- Ca2HfPt4Ge3 (P-4m2): r2SCAN electrons per atom (filled shells, Ge 4p) 3.2, band centre from the Fermi level (filled shells, Ge 4p) -3.80 eV
- Rb2PbCoF6 (#12): r²SCAN+U electrons per atom (filled shells, Rb 4p) 6.0, band centre from the valence band top (filled shells, Rb 4p) -9.64 eV, electrons per atom (filled shells, Pb 6s) 1.9, band centre from the valence band top (filled shells, Pb 6s) -5.46 eV, electrons per atom (filled shells, Pb 6p) 0.7, band centre from the valence band top (filled shells, Pb 6p) -4.59 eV
- Cs3YTh2S6 (#12): r²SCAN+rVV10 electrons per atom (filled shells, Cs 5p) 5.9, band centre from the Fermi level (filled shells, Cs 5p) -10.52 eV, electrons per atom (filled shells, Y 4d) 1.9, electrons per atom (filled shells, Th 6d) 2.5, electrons per atom (filled shells, Th 5f) 0.5, band centre from the Fermi level (filled shells, Th 5f) -3.70 eV
- Sn3Te (#123): r²SCAN+rVV10 electrons per atom (filled shells, Sn 5s) 1.6, band centre from the Fermi level (filled shells, Sn 5s) -6.95 eV, electrons per atom (filled shells, Sn 5p) 2.3, band centre from the Fermi level (filled shells, Sn 5p) -3.25 eV, electrons per atom (filled shells, Te 5s) 1.8, band centre from the Fermi level (filled shells, Te 5s) -11.85 eV
- Sr2Ag3InGa4 (P-4m2): r2SCAN electrons per atom (filled shells, Ag 4d) 9.7, band centre from the Fermi level (filled shells, Ag 4d) -5.24 eV, electrons per atom (filled shells, In 5s) 1.1, band centre from the Fermi level (filled shells, In 5s) -6.02 eV, electrons per atom (filled shells, In 5p) 2.3, band centre from the Fermi level (filled shells, In 5p) -3.28 eV
- HfCo2B2 (#139): r2SCAN electrons per atom (filled shells, Hf 5d) 2.9, band centre from the Fermi level (filled shells, Hf 5d) -3.55 eV, electrons per atom (filled shells, Co 3d) 7.8, band centre from the Fermi level (filled shells, Co 3d) -2.29 eV, electrons per atom (filled shells, B 2p) 2.7, band centre from the Fermi level (filled shells, B 2p) -4.02 eV
- La6SiSb2Se3 (#12): r²SCAN+rVV10 electrons per atom (filled shells, La 5d) 2.0, electrons per atom (filled shells, La 4f) 0.2, band centre from the Fermi level (filled shells, La 4f) -2.04 eV, electrons per atom (filled shells, Si 3p) 3.0, band centre from the Fermi level (filled shells, Si 3p) -1.30 eV, electrons per atom (filled shells, Sb 5s) 1.5
- CoGeOSe (#29): r2SCAN electrons per atom (filled shells, O 2p) 5.0, band centre from the valence band top (filled shells, O 2p) -4.66 eV, electrons per atom (filled shells, Se 4p) 4.7, band centre from the valence band top (filled shells, Se 4p) -3.17 eV
- CsRe3O6F10 (#2): r2SCAN electrons per atom (filled shells, Cs 5p) 6.0, band centre from the valence band top (filled shells, Cs 5p) -4.10 eV, electrons per atom (filled shells, Re 5d) 3.7, band centre from the valence band top (filled shells, Re 5d) -4.57 eV, electrons per atom (filled shells, O 2p) 4.4, band centre from the valence band top (filled shells, O 2p) -1.90 eV
- SrLaC4 (#12): r2SCAN electrons per atom (filled shells, La 5d) 1.7, band centre from the Fermi level (filled shells, La 5d) -3.89 eV, electrons per atom (filled shells, La 4f) 0.2, band centre from the Fermi level (filled shells, La 4f) -3.39 eV, electrons per atom (filled shells, C 2p) 3.1, band centre from the Fermi level (filled shells, C 2p) -4.36 eV
- LaScNi4 (#216): r2SCAN electrons per atom (filled shells, La 5d) 2.9, band centre from the Fermi level (filled shells, La 5d) -2.80 eV, electrons per atom (filled shells, La 4f) 0.3, band centre from the Fermi level (filled shells, La 4f) -1.92 eV, electrons per atom (filled shells, Sc 3d) 1.8, band centre from the Fermi level (filled shells, Sc 3d) -2.44 eV
- double perovskite Sr2FeSbO6 (#14): r²SCAN+U electrons per atom (filled shells, Fe 3d) 5.6, band centre from the valence band top (filled shells, Fe 3d) -5.75 eV, electrons per atom (filled shells, Sb 5s) 0.6, band centre from the valence band top (filled shells, Sb 5s) -8.27 eV, electrons per atom (filled shells, Sb 5p) 1.0, band centre from the valence band top (filled shells, Sb 5p) -4.78 eV
- LaPt2Ge3 (#139): r2SCAN electrons per atom (filled shells, La 5d) 2.2, band centre from the Fermi level (filled shells, La 5d) -2.79 eV, electrons per atom (filled shells, La 4f) 0.2, band centre from the Fermi level (filled shells, La 4f) -2.16 eV, electrons per atom (filled shells, Pt 5d) 8.9, band centre from the Fermi level (filled shells, Pt 5d) -3.91 eV
- V2Rh3Cu (#65): r2SCAN electrons per atom (filled shells, V 3d) 3.8, band centre from the Fermi level (filled shells, V 3d) -2.42 eV, electrons per atom (filled shells, Rh 4d) 8.3, band centre from the Fermi level (filled shells, Rh 4d) -3.21 eV, electrons per atom (filled shells, Cu 3d) 9.7, band centre from the Fermi level (filled shells, Cu 3d) -3.22 eV
- Cs2AgBaBr5 (#36): r²SCAN+rVV10 electrons per atom (filled shells, Cs 5p) 6.0, band centre from the valence band top (filled shells, Cs 5p) -6.99 eV, electrons per atom (filled shells, Ag 4d) 9.9, band centre from the valence band top (filled shells, Ag 4d) -2.11 eV, electrons per atom (filled shells, Ba 5p) 6.0, band centre from the valence band top (filled shells, Ba 5p) -11.94 eV
- Cu2InAl3 (#115): r2SCAN electrons per atom (filled shells, Cu 3d) 9.7, band centre from the Fermi level (filled shells, Cu 3d) -4.11 eV, electrons per atom (filled shells, In 5s) 1.1, band centre from the Fermi level (filled shells, In 5s) -6.20 eV, electrons per atom (filled shells, In 5p) 2.3, band centre from the Fermi level (filled shells, In 5p) -3.60 eV
- BaSr2Y6O12 (#174): r2SCAN electrons per atom (filled shells, Ba 5p) 5.9, band centre from the valence band top (filled shells, Ba 5p) -11.34 eV, electrons per atom (filled shells, Y 4d) 1.2, band centre from the valence band top (filled shells, Y 4d) -1.86 eV, electrons per atom (filled shells, O 2p) 5.1, band centre from the valence band top (filled shells, O 2p) -1.26 eV
- rhombohedral NaNbO3 (#161): r2SCAN electrons per atom (filled shells, Nb 4d) 2.5, band centre from the valence band top (filled shells, Nb 4d) -3.42 eV, electrons per atom (filled shells, O 2p) 4.9, band centre from the valence band top (filled shells, O 2p) -2.00 eV
- Nb12PtZn3 (#47): r2SCAN electrons per atom (filled shells, Nb 4d) 4.4, band centre from the Fermi level (filled shells, Nb 4d) -1.98 eV, electrons per atom (filled shells, Pt 5d) 8.7, band centre from the Fermi level (filled shells, Pt 5d) -4.52 eV, electrons per atom (filled shells, Zn 3d) 9.9, band centre from the Fermi level (filled shells, Zn 3d) -7.11 eV
- LaCo2C2 (I4/mmm): r2SCAN electrons per atom (filled shells, La 5d) 2.0, electrons per atom (filled shells, La 4f) 0.2, band centre from the Fermi level (filled shells, La 4f) -2.10 eV, electrons per atom (filled shells, Co 3d) 7.7, band centre from the Fermi level (filled shells, Co 3d) -2.98 eV, electrons per atom (filled shells, C 2p) 3.3
- NaCaAcBr6 (#163): r²SCAN+rVV10 electrons per atom (filled shells, Ac 6d) 1.6, electrons per atom (filled shells, Ac 5f) 0.4, band centre from the valence band top (filled shells, Ac 5f) -0.97 eV, electrons per atom (filled shells, Br 4p) 5.5, band centre from the valence band top (filled shells, Br 4p) -1.15 eV
- ScRh8 (#139): r2SCAN electrons per atom (filled shells, Sc 3d) 1.8, band centre from the Fermi level (filled shells, Sc 3d) -2.46 eV, electrons per atom (filled shells, Rh 4d) 8.2, band centre from the Fermi level (filled shells, Rh 4d) -2.82 eV
- LiNd2HO3 (Immm): r2SCAN electrons per atom (filled shells, Nd 5d) 1.4, band centre from the valence band top (filled shells, Nd 5d) -3.00 eV, electrons per atom (filled shells, O 2p) 5.0, band centre from the valence band top (filled shells, O 2p) -2.45 eV, electrons per atom (filled shells, H 1s) 1.3, band centre from the valence band top (filled shells, H 1s) -2.53 eV
- KBaHg4 (#44): r2SCAN electrons per atom (filled shells, K 3p) 6.0, band centre from the Fermi level (filled shells, K 3p) -15.29 eV, electrons per atom (filled shells, Ba 5p) 6.0, band centre from the Fermi level (filled shells, Ba 5p) -14.50 eV, electrons per atom (filled shells, Hg 5d) 10, band centre from the Fermi level (filled shells, Hg 5d) -7.54 eV
- CaAu8Sn2 (#71): r2SCAN electrons per atom (filled shells, Au 5d) 9.7, band centre from the Fermi level (filled shells, Au 5d) -4.48 eV, electrons per atom (filled shells, Sn 5s) 1.8, band centre from the Fermi level (filled shells, Sn 5s) -6.88 eV, electrons per atom (filled shells, Sn 5p) 2.6, band centre from the Fermi level (filled shells, Sn 5p) -3.62 eV
- Mn2Al3Si2 (#8): r2SCAN electrons per atom (filled shells, Mn 3d) 6.2, band centre from the Fermi level (filled shells, Mn 3d) -1.58 eV, electrons per atom (filled shells, Al 3p) 2.1, band centre from the Fermi level (filled shells, Al 3p) -4.12 eV, electrons per atom (filled shells, Si 3p) 2.8, band centre from the Fermi level (filled shells, Si 3p) -4.77 eV
- Ba6P2I3Br (#12): r²SCAN+rVV10 electrons per atom (filled shells, Br 4p) 5.7, band centre from the Fermi level (filled shells, Br 4p) -6.37 eV
- Pb3P6O6N8 (#147): r2SCAN electrons per atom (filled shells, O 2p) 5.0, band centre from the valence band top (filled shells, O 2p) -3.72 eV, electrons per atom (filled shells, N 2p) 4.4, band centre from the valence band top (filled shells, N 2p) -3.84 eV
- Sc2HgTl (#225): r2SCAN electrons per atom (filled shells, Tl 6p) 3.0, band centre from the Fermi level (filled shells, Tl 6p) -2.32 eV
- HoMn12 (#119): r2SCAN electrons per atom (filled shells, Ho 5d) 2.4, band centre from the Fermi level (filled shells, Ho 5d) -2.28 eV, electrons per atom (filled shells, Mn 3d) 5.6, band centre from the Fermi level (filled shells, Mn 3d) -3.38 eV
- Y2NbRu5Si2 (#127): r2SCAN electrons per atom (filled shells, Si 3p) 2.6, band centre from the Fermi level (filled shells, Si 3p) -4.07 eV
- Nd2MgGe2 (P4/mbm): r2SCAN electrons per atom (filled shells, Nd 5d) 2.3, band centre from the Fermi level (filled shells, Nd 5d) -1.87 eV, electrons per atom (filled shells, Ge 4s) 1.4, band centre from the Fermi level (filled shells, Ge 4s) -8.40 eV, electrons per atom (filled shells, Ge 4p) 3.1, band centre from the Fermi level (filled shells, Ge 4p) -2.28 eV